Computed values

Crystal  Symmetry  Functional  Result
In4P3As  Amm2  MACE-MPA-0+D3(BJ) (machine-learned potential)  volume of the unit cell 425.0 Å³; number of formula units Z 2; volume per atom 26.56 Å³
GeSi2O6  C222  LDA  unit cell volume 255.9 Å³; number of atoms in the cell 18
hexagonal AlPd₂Ta  P6₃/mmc  r²SCAN  volume of the unit cell 128.1 Å³; number of atoms in the cell 8
orthorhombic AlPd₆Hf  Amm2  PBEsol  unit cell volume (48 atoms) 715.3 Å³; volume per atom 14.90 Å³
kesterite ZnAg₂SiS₄  -  optB88-vdW  unit-cell volume (Z = 2) 339.9 Å³
monoclinic MnTh₂N₃  C2/m  PBEsol  cell volume (Z = 2) 166.9 Å³; volume per atom 13.91 Å³
rhombohedral SbSiTe₃  R3̄  optB86b-vdW  unit cell volume (hexagonal axes, Z = 6) 962.7 Å³
Hg2Mg2STe2Se  Amm2  MS0  volume of the unit cell (16 atoms) 477.4 Å³
AuGa2  Fm-3m  HSE06  unit-cell volume 230.8 Å³; number of formula units Z 4
trigonal Sn₃Ge₈Si  P3m1  HISS  unit-cell volume (12 atoms) 299.9 Å³
tetragonal SnCs₂Cl₃Br  I4mm  r²SCAN  volume of the conventional unit cell (14 atoms) 547.6 Å³
orthorhombic Ge₃HfSn₂S₉  Cmmm  PET-OMat-S (machine-learned potential)  conventional cell volume 779.0 Å³; number of formula units Z 2